First-principles data

Task: estimate the r2SCAN+rVV10 result for Hf$_{5}$PbSe$_{8}$ in No. 12.
Answer: cell volume (28 atoms) 646.9 Å³

Task: estimate the GGA-PBEsol result for Mg$_{3}$Zn$_{3}$S$_{5}$Se in No. 1.
Answer: cell volume 256.5 Å³, number of formula units Z 1 and volume per atom 21.37 Å³

Task: estimate the DFT-LDA result for CGe2Si5 in P3m1.
Answer: cell volume (8 atoms) 142.1 Å³ and volume per atom 17.76 Å³

Task: estimate the GGA-PBEsol result for 4H-SiC in P63mc.
Answer: cell volume (8 atoms) 82.67 Å³ and volume per atom 10.33 Å³

Task: estimate the GGA-PBEsol result for omega-phase Nb.
Answer: cell volume (3 atoms) 53.57 Å³ and volume per atom 17.86 Å³

Task: estimate the r2SCAN meta-GGA result for MgCd$_{2}$Hg$_{2}$Se$_{5}$ in No. 20.
Answer: cell volume (40 atoms) 1145 Å³

Task: estimate the GGA-PBEsol result for NbWCN in No. 156.
Answer: cell volume (Z = 1) 42.23 Å³ and volume per atom 10.56 Å³

Q: What does r2SCAN meta-GGA give for tetragonal PdF$_{2}$?
A: The cell volume is 84.24 Å³ and the number of formula units Z is 2.

Task: estimate the r2SCAN meta-GGA result for USi$_{2}$B$_{2}$ in No. 139.
Answer: cell volume (Z = 2) 129.0 Å³

Task: estimate the DFT-LDA result for BiSbSe$_{2}$Te in No. 160.
Answer: cell volume (hexagonal axes, 15 atoms) 417.4 Å³

Q: What does r2SCAN meta-GGA give for FrYSe$_{2}$ in No. 166?
A: The cell volume (hexagonal axes) is 401.4 Å³ and the number of atoms in the cell is 12.

Q: What does HSE03 give for Y$_{4}$Ti$_{4}$Pb$_{3}$Ge in No. 107 (remark: doubtful)?
A: The cell volume (24 atoms) is 571.9 Å³ and the volume per atom is 23.83 Å³.